Computed values

Hf5Sn2C3 in R-3m was studied in r²SCAN, where its bulk modulus B0 equals 162 GPa.
FeZnMg6O8 in Cmmm was studied in r²SCAN+U, where its bulk modulus B0 equals 172 GPa.
Within r²SCAN, CrFe3Ir12 in P4/mmm is found to have a bulk modulus B0 of 306 GPa.
Ga2Pt2Mg in Pmmn was studied in r²SCAN, where its bulk modulus B0 equals 134 GPa.
Within r²SCAN, ScFeRh2 in Fm-3m is found to have a bulk modulus B0 of 175 GPa.
Within GGA-PBEsol, AgCaSrP in F-43m is found to have a bulk modulus B0 of 48 GPa.
Within r²SCAN+rVV10, C6H8N2O2 in P21/c is found to have a bulk modulus B0 of 17 GPa.
Hf3Co2Au in P4/mmm was studied in r²SCAN, where its bulk modulus B0 equals 152 GPa.
AgAuO2 in P21/c was studied in r²SCAN, where its bulk modulus B0 equals 79 GPa.
Au3YF12 in R-3c was studied in r²SCAN, where its bulk modulus B0 equals 49 GPa.
Pt3TiSc2 in Immm was studied in r²SCAN, where its bulk modulus B0 equals 156 GPa.
GaCu2AuSc4 in R-3m was studied in r²SCAN, where its bulk modulus B0 equals 99 GPa.
Within r²SCAN, PtZnSbO6 in P-31c is found to have a bulk modulus B0 of 150 GPa.
Mg2Ni3Sn in P63/mmc was studied in r²SCAN, where its bulk modulus B0 equals 118 GPa.
Within r²SCAN+rVV10, TiBa3S5 in I4/mcm is found to have a bulk modulus B0 of 44 GPa.
BaZnOSe in Cmcm was studied in r²SCAN, where its bulk modulus B0 equals 59 GPa.
Cr2LaCaO6 in Pmn21 was studied in r²SCAN+U, where its bulk modulus B0 equals 191 GPa.
Within r²SCAN+rVV10, ordered PdSe1.5S0.5 in C2/m is found to have a bulk modulus B0 of 60 GPa.
Fe2Er2Ge2C in C2/m was studied in r²SCAN, where its bulk modulus B0 equals 110 GPa.
ZnCdMgS3 in Imm2 was studied in PET-OMat-S (machine-learned potential), where its bulk modulus B0 equals 58 GPa.
Ba5Al in P4/mmm was studied in r²SCAN, where its bulk modulus B0 equals 11 GPa.
Within r²SCAN, PtIrCoFe in P4/mmm is found to have a bulk modulus B0 of 233 GPa.
Y2Pt8As in Amm2 was studied in r²SCAN, where its bulk modulus B0 equals 167 GPa.
Within r²SCAN, diamond cubic Sn is found to have a bulk modulus B0 of 43 GPa. Experiment gives it a bulk modulus of 42.6 GPa (α (diamond cubic)).
Within r²SCAN, Ta5TiB12 in R-3m is found to have a bulk modulus B0 of 309 GPa.
In2Al5P3Bi4 in R3m was studied in SevenNet-0 (machine-learned potential), where its bulk modulus B0 equals 44 GPa.
Within r²SCAN+rVV10, Sb2AsP in R3m is found to have a bulk modulus B0 of 44 GPa.
Ga2S in P63/mmc was studied in r²SCAN+rVV10, where its bulk modulus B0 equals 53 GPa.
Within r²SCAN, Mn2CuGe2 in Pmma is found to have a bulk modulus B0 of 96 GPa.
Ca2C in P4/mmm was studied in r²SCAN, where its bulk modulus B0 equals 29 GPa.
Na3SiTe3 in P21/c was studied in r²SCAN+rVV10, where its bulk modulus B0 equals 21 GPa.
Within GGA-PBEsol, Zr2H3Se in P-3m1 is found to have a bulk modulus B0 of 58 GPa.